Calculations on the rhombohedral NaLuS2 (0001)/orthorhombic Ag2GeS3 (010) interface with r2SCAN+rVV10 yield a work of separation of 0.744 J/m², a shortest distance across of 2.59 Å and an interface dipole of -3.48 eV.